DFT results

formula & symmetry & method & remark & result \\
\hline
tetragonal Th$_{2}$Al & I4/mcm & DFT-PBEsol & - & cell volume (Z = 4) 324.5 Å³; volume per atom 27.04 Å³ \\
rhombohedral RaPtBr$_{6}$ & R-3m & SOGGA & - & cell volume (hexagonal axes, 24 atoms) 718.1 Å³; volume per atom 29.92 Å³ \\
LiAmSiO4 & P21/c & DFT-r2SCAN & - & cell volume (28 atoms) 356.7 Å³ \\
tetragonal Pb$_{3}$ZrHf$_{2}$O$_{9}$ & P4mm & DFT-PBEsol & - & cell volume 213.5 Å³; number of formula units Z 1; volume per atom 14.23 Å³ \\
tetragonal BeZnSnGeP4 & I-4, no. 82 & DFT-PBEsol & - & cell volume (16 atoms) 316.1 Å³ \\
tetragonal SrMgAuSi$_{2}$ & I-4m2 & MACE-MPA-0 (machine-learned potential) & - & cell volume (Z = 2) 207.7 Å³ \\
Mn5B2 & C2/c & PET-OMat-S (machine-learned potential) & - & cell volume (28 atoms) 264.3 Å³ \\
MoCuAl2 & P4/mmm & PET-OMat-S (machine-learned potential) & - & cell volume 56.51 Å³; number of formula units Z 1 \\
Ca4Sn2N & I41/amd & PET-OMAD-S (machine-learned potential) & - & cell volume (28 atoms) 667.7 Å³; volume per atom 23.85 Å³ \\
NaCl-type NaH & - & DFT-r2SCAN & - & cell volume 110.2 Å³; number of formula units Z 4 \\
triclinic Gd$_{5}$As$_{2}$O$_{10}$F & P1 & DFT-r2SCAN & - & cell volume 269.8 Å³; number of atoms in the cell 18 \\
CeAsSb & P4/nmm & DFT-PBEsol & - & cell volume (Z = 2) 146.6 Å³ \\
rock-salt CaSe & - & SCAN & - & cell volume 207.7 Å³; number of atoms in the cell 8; volume per atom 25.96 Å³ \\
tetragonal Na$_{2}$Cr$_{3}$Si$_{2}$O$_{8}$ & I4 & r2SCAN+U & - & cell volume 367.2 Å³; number of formula units Z 2 \\
tetragonal La$_{2}$PdCuSb$_{4}$ & P-4m2 & PET-MAD-S 1.6 (machine-learned potential) & - & cell volume (8 atoms) 202.4 Å³; volume per atom 25.30 Å³ \\
CrV2CGe & Cmcm & DFT-PBE & - & cell volume (20 atoms) 240.4 Å³ \\
triclinic Sn$_{6}$H$_{16}$O$_{4}$P$_{2}$ & P-1 & rVV10 & doubtful: it relaxed to a cell whose proportions differ from the given one's by over 8% & cell volume 421.1 Å³; number of atoms in the cell 28 \\
Rh2Te2IBr & Cm & r2SCAN+rVV10 & - & cell volume 318.6 Å³; number of formula units Z 2; volume per atom 26.55 Å³ \\
ScPt2In & P4/mmm & PET-OMAD-S (machine-learned potential) & - & cell volume (Z = 1) 69.32 Å³ \\
trigonal Ga$_{2}$AlP$_{2}$Sb & P3m1 & DFT-PBEsol & - & cell volume (6 atoms) 137.2 Å³ \\
cubic LuPd$_{2}$Zn & Fm-3m & DFT-r2SCAN & - & cell volume (16 atoms) 271.0 Å³ \\
tetragonal Ba$_{3}$Sc$_{2}$F$_{12}$ & P4/mbm & DFT-r2SCAN & - & cell volume 502.2 Å³; number of atoms in the cell 34; volume per atom 14.77 Å³ \\
monoclinic SbTe$_{5}$ & C2 & r2SCAN+D4 & - & cell volume (24 atoms) 850.8 Å³ \\
RhF4 & Fdd2 & DFT-r2SCAN & - & cell volume (Z = 8) 502.8 Å³ \\
rhombohedral FeVO$_{3}$ & R3c & r2SCAN+rVV10 & - & cell volume (hexagonal axes) 296.1 Å³; number of formula units Z 6 \\
tetragonal Sr$_{2}$MgWN$_{4}$ & I-4 & DFT-r2SCAN & - & cell volume 257.1 Å³; number of formula units Z 2 \\
tetragonal TbRh2Si2 & I4/mmm & DFT-PBE & - & cell volume 165.2 Å³; number of atoms in the cell 10 \\
tetragonal BiOCl & - & DFT-r2SCAN & - & cell volume (6 atoms) 115.0 Å³ \\
monoclinic WMoS$_{2}$Se$_{2}$ & Pm & GFN1-xTB (tight binding) & doubtful: it relaxed to a cell whose proportions differ from the given one's by over 8% & cell volume 218.1 Å³; number of formula units Z 2; volume per atom 18.18 Å³ \\
hexagonal SrPd$_{9}$Sn$_{2}$P$_{3}$ & P6$_{3}$/mmc & DFT-r2SCAN & - & cell volume 552.3 Å³; number of atoms in the cell 30 \\
tetragonal Ti$_{4}$O$_{5}$ & I4/m & r2SCAN+rVV10 & - & cell volume (Z = 2) 178.9 Å³ \\
rhombohedral Ag$_{2}$Pd$_{3}$Sn$_{2}$ & R3m & DFT-PBEsol & - & cell volume (hexagonal axes) 375.1 Å³; number of atoms in the cell 21 \\